{"formula": "GeSc2Se2Te2", "sg": "Imm2", "xc": "PET-OMAD-S+D3(BJ) (machine-learned potential)", "unit cell volume [Å³]": 340.6, "number of atoms in the cell": 14, "volume per atom [Å³]": 24.33}
{"formula": "TiHfCN", "sg": "R3m", "xc": "PET-OMAD-S (machine-learned potential)", "unit-cell volume (hexagonal axes) [Å³]": 128.8, "number of formula units Z": 3}
{"formula": "Pb3SnS4", "sg": "R-3m", "xc": "SG4", "conventional cell volume (hexagonal axes) [Å³]": 599.3, "number of atoms in the cell": 24}
{"formula": "LiScIr4O8", "sg": "F-43m", "xc": "GGA-PBE", "cell volume V [Å³]": 675.3, "number of formula units Z": 4}
{"formula": "NaAuF4", "sg": "P4/mmm", "xc": "SevenNet-0 (machine-learned potential)", "volume of the conventional unit cell (Z = 1) [Å³]": 122.1, "volume per atom [Å³]": 20.34}
{"formula": "WOCl4", "sg": "I4", "xc": "GGA-PBE", "volume of the unit cell [Å³]": 371.2, "number of atoms in the cell": 12, "volume per atom [Å³]": 30.93}
{"formula": "MnPSe3", "sg": "R-3", "xc": "revPBE+D3", "remark": "D3 may have made this false", "unit cell volume (hexagonal axes) [Å³]": 637.5, "number of formula units Z": 6, "volume per atom [Å³]": 21.25}
{"formula": "NbMnRuSn", "sg": "F-43m", "xc": "r²SCAN", "cell volume (Z = 4) [Å³]": 258.9, "volume per atom [Å³]": 16.18}